First-principles data

orthorhombic F5 Li1 Ti1 [Immm] by r2SCAN → energy above hull 34 meV/atom, cohesive energy 5.04 eV/atom, density 2.75 g/cm³
Sr2SbCl [I41/amd] by r2SCAN+rVV10 → energy above hull 71 meV/atom, cohesive energy 3.87 eV/atom, density 4.06 g/cm³, formation energy with spin-orbit coupling -1.873 eV/atom